Calculated properties

According to DFT-r2SCAN, NiCoY (space group Imma, no. 74) has a cell volume of 184.0 Å³, a number of formula units Z of 4 and a volume per atom of 15.33 Å³.
At the DFT-HSE06 level, KBBF (KBe$_{2}$BO$_{3}$F$_{2}$) (space group R32, no. 155) shows a unit cell volume (hexagonal axes, 27 atoms) of 326.2 Å³.
According to DFT-HSE06, TaO$_{2}$ (space group P2$_{1}$/c, no. 14) has a unit-cell volume (12 atoms) of 139.8 Å³.
According to B3LYP, Ni$_{3}$La$_{4}$O$_{10}$ (space group Cmce, no. 64) has a volume of the unit cell of 860.9 Å³, a number of atoms in the cell of 68 and a volume per atom of 12.66 Å³.
At the DFT-r2SCAN level, ZnBa$_{3}$O$_{4}$ (space group R$\bar{3}$c, no. 167) shows a conventional cell volume (hexagonal axes) of 894.7 Å³ and a number of atoms in the cell of 48.
At the DFT-PBE level, PbGe (space group F$\bar{4}$3m, no. 216) shows a conventional cell volume of 269.2 Å³, a number of formula units Z of 4 and a volume per atom of 33.65 Å³.
At the DFT-r2SCAN level, Y3Ir2Si2 (space group Pbcm) shows a cell volume (28 atoms) of 574.3 Å³.
According to PET-OMAD-S (machine-learned potential), hexagonal WSi$_{2}$ has a volume of the conventional unit cell (9 atoms) of 119.9 Å³ and a volume per atom of 13.32 Å³.